DFT results

| Compound | Space group | Theory | Remark | Néel temperature [K] | Mean-field ordering temperature [K] | Weiss constant θ [K] | Energy width of the spin-wave spectrum [meV] |
|---|---|---|---|---|---|---|---|
| ZrVGe (zirconium vanadium germanide) | P4/nmm, #129 | r2SCAN | The state that began with all its spins parallel has lost its moments, and lies 12 meV per spin above this order in r2SCAN, which is far less than parallel spins do in the model. So its spins don't follow the model, and none of these values can be relied on | 372 | 669 | -984 | 550 |